Calculated properties

Task: estimate the PBEsol result for Cs2Mg3SiAs4 (space group C222).
Answer: conventional cell volume 552.3 Å³, number of formula units Z 2 and volume per atom 27.61 Å³

Q: What does PBEsol give for Nb2AlN (space group P63/mmc)?
A: The conventional cell volume is 109.9 Å³ and the number of formula units Z is 2.

Q: What does PBEsol give for Sn2GeSe3 (space group No. 156)?
A: The conventional cell volume (Z = 1) is 148.2 Å³ and the volume per atom is 24.71 Å³.

Task: estimate the PBE+D3(BJ) result for HfVS4 (space group No. 12).
Answer: conventional cell volume (Z = 2) 228.2 Å³ and volume per atom 19.02 Å³

Q: What does r2SCAN give for PbAl2HfO6 (space group No. 123)?
A: The conventional cell volume is 100.9 Å³, the number of formula units Z is 1 and the volume per atom is 10.09 Å³.

Q: What does r²SCAN+U give for Mn2(CO3)(SeO3) (space group No. 11)?
A: The conventional cell volume (20 atoms) is 231.6 Å³ and the volume per atom is 11.58 Å³.

Task: estimate the PET-OMat-S (machine-learned potential) result for Mg2Pd3Zn4 (space group No. 12).
Answer: conventional cell volume (18 atoms) 276.1 Å³

Q: What does r²SCAN+rVV10 give for ZnPo (space group F-43m)?
A: The conventional cell volume is 248.6 Å³ and the number of formula units Z is 4.

Task: estimate the LDA result for AlB2-type hafnium diboride (space group No. 191).
Answer: conventional cell volume (3 atoms) 28.58 Å³

Task: estimate the SevenNet-l3i5+D3(BJ) (machine-learned potential) result for Ga4SnAs2Se (space group No. 121).
Answer: conventional cell volume (16 atoms) 399.0 Å³

Q: What does r²SCAN+U give for Ba4ZnNi2O9 (space group P321)?
A: The conventional cell volume is 684.5 Å³ and the number of atoms in the cell is 48.

Q: What does PBEsol give for YPtNi (space group No. 74)?
A: The conventional cell volume is 197.9 Å³ and the number of formula units Z is 4.